First-principles data

formula & symmetry & system & theory & calculated band gap [eV] & lab value \\
\hline
S & C2/m, monoclinic & pressurized to 8 GPa & HSE06+D3(BJ) & 0.00 & S (Fddd) at ambient pressure: band gap = 2.5 eV \\
Co1 Cu2 F6 Na1 & P1, triclinic & - & hybrid DFT (HSE06) & 0.26 & - \\